Computed values

HfNi7 (Fm-3m) | DFT-r2SCAN | Hf 5d PDOS at EF (states/eV/Hf atom) 0.21 | Ni 3d PDOS at EF (states/eV/Ni atom) 0.95